First-principles data

According to r2SCAN+U, Ba₂CoO₃ (space group P1̄) has a volume of the unit cell (Z = 2) of 209.3 Å³. According to DFT-r2SCAN, Ba20Bi3Sc8O28 (space group P4/mmm) has a volume of the unit cell (Z = 1) of 1212 Å³. At the DFT-r2SCAN level, CdI2-type TiTe₂ shows a cell volume V of 86.46 Å³ and a number of formula units Z of 1. At the HSE12 level, NaCd₂GaO₄ (space group I4̄2m) shows a conventional cell volume of 235.2 Å³, a number of formula units Z of 2 and a volume per atom of 14.70 Å³. According to PET-OMat-S (machine-learned potential), Sc₃InN₄ (space group Pm3̄m) has a cell volume (8 atoms) of 95.51 Å³. According to LAK, PbGe3 (space group I-42d) has a conventional cell volume of 463.9 Å³ and a number of atoms in the cell of 16. At the PET-MAD-S 1.6 (machine-learned potential) level, Ti2Ta5 (space group R-3m) shows a volume of the unit cell (hexagonal axes) of 374.0 Å³ and a number of atoms in the cell of 21. At the r2SCAN+rVV10 level, CrRuO₅ (space group P1̄) shows a volume of the unit cell (42 atoms) of 497.7 Å³. According to MACE-MPA-0+D3(BJ) (machine-learned potential), CuAgTlAlS₄ (space group I4̄) has a unit cell volume of 340.4 Å³, a number of formula units Z of 2 and a volume per atom of 21.28 Å³. According to PET-MAD-S 1.6 (machine-learned potential), ZnTe (space group P6₄22) has a cell volume V of 155.7 Å³ and a number of formula units Z of 3. According to r2SCAN+U, MgMo₂O₇ (space group P2₁/c) has a unit-cell volume of 633.6 Å³, a number of atoms in the cell of 40 and a volume per atom of 15.84 Å³. According to DFT-HSE06, MgCu2SiSe4 (space group I-42m) has a unit cell volume (16 atoms) of 355.1 Å³.